Crystal & Space group & Method & Remark & Result \\
\hline
chalcopyrite MgSiAs$_2$ & I$\bar{4}$2d, #122 & r²SCAN & - & volume of the conventional unit cell (16 atoms) 374.2 Å³; volume per atom 23.39 Å³ \\
ordered Sn$_{0.375}$Si$_{0.125}$Ge$_{0.5}$ & Fmm2, #42 & DFT-LDA & - & unit cell volume 814.0 Å³; number of atoms in the cell 32 \\
In$_4$AuCoSr$_2$ & Amm2, #38 & r²SCAN & - & conventional cell volume (16 atoms) 396.7 Å³ \\
ZrIn2 & Pnma & r²SCAN & - & unit cell volume 268.4 Å³; number of atoms in the cell 12 \\
ZnSe & P6$_3$mc, #186 & PET-OMat-S (machine-learned potential) & - & unit-cell volume 472.7 Å³; number of atoms in the cell 20 \\
InPS & C2/m & HSE06+D3(BJ) & - & conventional cell volume (12 atoms) 281.7 Å³ \\
Fe$_2$PbS$_3$ & Cmcm, #63 & SevenNet-0 (machine-learned potential) & doubtful: it relaxed to a cell whose proportions differ from the given one's by over 8% & unit cell volume 504.9 Å³; number of formula units Z 4 \\
V3Ni2Si & Fd-3m & r²SCAN & - & volume of the unit cell (96 atoms) 1194 Å³ \\
AlMn$_2$Si & I4mm, #107 & r²SCAN & - & unit cell volume 101.8 Å³; number of formula units Z 2 \\
RbPO$_3$ & P2$_1$, #4 & GGA-PBE & - & unit cell volume (10 atoms) 196.4 Å³ \\
FeAgK$_2$Cl$_6$ & P2$_1$/c, #14 & r²SCAN+rVV10 & - & conventional cell volume 487.4 Å³; number of atoms in the cell 20 \\
PdRb$_2$Se$_2$ & Immm, #71 & GGA-PBEsol & - & cell volume V 286.9 Å³; number of atoms in the cell 10; volume per atom 28.69 Å³ \\
PtNi2Te3SeS2 & P1 & r²SCAN+rVV10 & - & volume of the conventional unit cell 179.9 Å³; number of formula units Z 1 \\
Zr$_2$CN & R$\bar{3}$m, #166 & GGA-PBE & - & unit cell volume (hexagonal axes) 151.3 Å³; number of formula units Z 3 \\
Ca$_3$TeBr$_4$ & P$\bar{3}$m1, #164 & r²SCAN+D3 & - & cell volume (8 atoms) 258.7 Å³ \\
AlFeNi$_2$ & I4/mmm, #139 & r²SCAN & - & volume of the unit cell (Z = 2) 92.96 Å³ \\
Mg2HgZnSe4 & I-42m & r²SCAN & - & volume of the unit cell 417.1 Å³; number of formula units Z 2 \\
PbSe & Cmcm, #63 & DFT-LDA & - & conventional cell volume 212.5 Å³; number of formula units Z 4 \\
La2Rh4P3 & I-4m2 & r²SCAN & - & conventional cell volume 322.7 Å³; number of formula units Z 2 \\
Au$_3$Cu$_2$La$_2$ & C2/m, #12 & r²SCAN & - & conventional cell volume (14 atoms) 292.4 Å³ \\
zinc-blende SnC & - & PET-MAD-S 1.6 (machine-learned potential) & - & unit-cell volume 128.8 Å³; number of formula units Z 4 \\
Ca$_4$LiP$_3$N$_6$ & Im$\bar{3}$m, #229 & SCAN & - & cell volume (Z = 2) 408.9 Å³ \\
W$_2$S$_3$Te & P3m1, #156 & PBE+D3(BJ) & - & unit cell volume 113.4 Å³; number of formula units Z 1 \\
zinc-blende HgSe & - & GGA-PBE & - & unit cell volume (Z = 4) 245.0 Å³ \\
ScGdS$_3$ & Pnma, #62 & r²SCAN & - & cell volume (20 atoms) 431.4 Å³ \\
MnSe & R$\bar{3}$m, #166 & SevenNet-l3i5 (machine-learned potential) & - & cell volume V (hexagonal axes, 6 atoms) 118.9 Å³ \\
Ti$_6$CN$_2$ & P$\bar{3}$1m, #162 & HSE & doubtful & unit-cell volume (9 atoms) 111.8 Å³; volume per atom 12.42 Å³ \\
In$_4$Te$_3$ & Pnnm, #58 & LAK & it relaxed far from the starting structure & unit cell volume 1052 Å³; number of atoms in the cell 28; volume per atom 37.56 Å³ \\
Sn$_4$Sb$_3$ & R$\bar{3}$m, #166 & r²SCAN+rVV10 & - & unit cell volume (hexagonal axes) 609.4 Å³; number of atoms in the cell 21 \\
MgZnO2 & P3m1 & WC & - & unit cell volume 47.89 Å³; number of formula units Z 1 \\
NiRuMo$_2$ & Pmmm, #47 & HSE & - & cell volume 54.41 Å³; number of atoms in the cell 4 \\
CoNiAl12 & P-1 & GAM & - & volume of the unit cell (14 atoms) 203.0 Å³ \\